Calculated properties

## RuV2Si (Ama2)
anisotropic Eliashberg theory in PBEsol results
superconducting temperature by anisotropic Eliashberg theory: 0.3 K